## InAl3Sb4 (P-43m), interstitial Al
r²SCAN+rVV10 with HSE06 band edges results
remark: further charges may be stable
zero-phonon energy for electron capture at a centre of charge +2: 1.16 eV
structural relaxation energy after a defect of charge +2 captures an electron: 0.13 eV
E_em (radiative e⁻ capture, initial charge +2): 1.03 eV
300 K emission peak width (FWHM) for capture of a CBM electron by the +2 charge state: 0.20 eV

## ScBa₃Te₅ (P6₃/mcm)
r²SCAN+rVV10 results
ε_2^inter(3 eV): 7.5
ε_2^inter(5 eV): 9.4